r2SCAN meta-GGA run on Bi2NbRh2Y [Pmn21, No. 31] finished: B0 = 117 GPa